formula  symmetry  functional  result
Ag2HgSiSe4  I-42m  HSE06 hybrid DFT  unit cell volume (16 atoms) 416.5 Å³
ScMnSb2  P-3m1  r2SCAN meta-GGA  unit cell volume (Z = 1) 95.04 Å³
RbPdH3  P63/mmc  MACE-MPA-0 (machine-learned potential)  unit cell volume 162.1 Å³; number of atoms in the cell 10
Bi3SbS6  C2/m  r2SCAN meta-GGA  unit cell volume 1152 Å³; number of atoms in the cell 40; volume per atom 28.81 Å³
Sn4SiC3  Pmm2  rVV10  unit cell volume 156.2 Å³; number of formula units Z 1; volume per atom 19.52 Å³
YPtPdIn  F-43m  DFT-LDA  unit cell volume (16 atoms) 291.0 Å³
Nb3C2  Fddd  r2SCAN meta-GGA  unit cell volume 1050 Å³; number of atoms in the cell 80
CuMgGe3N5  P2221  r2SCAN meta-GGA  unit cell volume 245.8 Å³; number of formula units Z 2; volume per atom 12.29 Å³
ZnGeSn2O6  R3  DFT-LDA  unit cell volume (hexagonal axes, Z = 3) 356.9 Å³
Sn2GeSi  Pmm2  PET-OMat-S (machine-learned potential)  unit cell volume 115.4 Å³; number of formula units Z 1
WTiSi3C5  P3m1  PET-OMat-S (machine-learned potential)  unit cell volume (10 atoms) 115.5 Å³; volume per atom 11.55 Å³
Ni3Cu3Si2  Pmm2  r2SCAN meta-GGA  unit cell volume 87.76 Å³; number of formula units Z 1; volume per atom 10.97 Å³